Computed values

r2SCAN+rVV10 gives orthorhombic Ac5InAs4 (Cmcm, orthorhombic) a volume of the unit cell (Z = 4) of 1349 Å³.
r2SCAN predicts that trigonal Nb2Mo7C6O2N2 (P-3m1, trigonal) has a volume of the unit cell of 405.5 Å³, a number of formula units Z of 2 and a volume per atom of 10.67 Å³.
HSE06+D3 gives hexagonal HfI2 (P63/mmc, hexagonal) a volume of the unit cell (Z = 2) of 166.7 Å³ and a volume per atom of 27.79 Å³.
PBEsol predicts that Rh has a volume of the unit cell (4 atoms) of 53.97 Å³.
HSEsol predicts that A15 Nb3Al (Pm-3n) has a volume of the unit cell of 134.9 Å³ and a number of atoms in the cell of 8.
HSE06 predicts that monoclinic La4SbP2S (P2/m, monoclinic) has a volume of the unit cell (Z = 1) of 230.3 Å³.
r2SCAN gives Zr2PdIn (P4/mmm) a volume of the unit cell (4 atoms) of 80.23 Å³.
r2SCAN+SOC gives orthorhombic TiMoSi4 (F222, orthorhombic) a volume of the unit cell of 327.9 Å³ and a number of formula units Z of 4.
r2SCAN gives orthorhombic Mg3Pt3Zn2 (Immm, orthorhombic) a volume of the unit cell of 243.2 Å³, a number of atoms in the cell of 16 and a volume per atom of 15.20 Å³.
r2SCAN predicts that rhombohedral AgLiCl2 (R-3m, rhombohedral) has a volume of the unit cell (hexagonal axes, 12 atoms) of 230.6 Å³.
MACE-MPA-0 (machine-learned potential) predicts that orthorhombic Fe2Co3MnNi2 (Pmmm, orthorhombic) has a volume of the unit cell (Z = 1) of 91.11 Å³.
PET-OMat-S (machine-learned potential) gives h-ZrRuAs a volume of the unit cell of 149.9 Å³ and a number of formula units Z of 3.
PBEsol predicts that orthorhombic Al4AsSb3 (Pmm2, orthorhombic) has a volume of the unit cell (8 atoms) of 219.8 Å³.
PET-OMAD-S (machine-learned potential) gives rhombohedral GaF3 a volume of the unit cell (hexagonal axes, 24 atoms) of 284.2 Å³.
r2SCAN gives monoclinic Rb2NaNpO4 (P2/m, monoclinic) a volume of the unit cell (8 atoms) of 137.1 Å³.
r2SCAN+rVV10 gives monoclinic Nb2PdSe4S2 (C2/m, monoclinic) a volume of the unit cell (Z = 2) of 386.5 Å³.